| Formula | Symmetry | Case | Theory | Metastable E(0/−1) - E_VBM [eV] |
|---|---|---|---|---|
| monoclinic HfO2 | P21/c | Ca on Hf's site next to Ta on Hf's site | DFT (r2SCAN) | 0.07 |